DFT results

Crystal	Space group	Functional	Result
orthorhombic Ca2ZnSb2	Cmc21	r2SCAN+rVV10	elastic constant C44 19.0 GPa; elastic constant C55 34.5 GPa; elastic constant C66 40.8 GPa
orthorhombic Ba7Ga4As9	Pmmn	r2SCAN+rVV10	elastic constant C11 89.8 GPa; elastic constant C12 33.0 GPa; elastic constant C13 29.3 GPa; elastic constant C22 60.3 GPa; elastic constant C23 21.4 GPa; elastic constant C33 81.3 GPa
hexagonal NdHg2	P6/mmm	r2SCAN	elastic constant C11 137 GPa; elastic constant C12 56.4 GPa; elastic constant C13 46.6 GPa; elastic constant C33 65.6 GPa; elastic constant C44 26.0 GPa
tetragonal IrGe2	I4/mcm	r2SCAN	elastic constant C11 321 GPa; elastic constant C12 99.4 GPa; elastic constant C13 94.0 GPa; elastic constant C33 341 GPa; elastic constant C44 22.4 GPa; elastic constant C66 84.7 GPa